Computed values

r²SCAN+U run on Ni5ZrO4(BO3)2 (Pnma) finished: shear modulus G = 78 GPa, modulus of elasticity = 205 GPa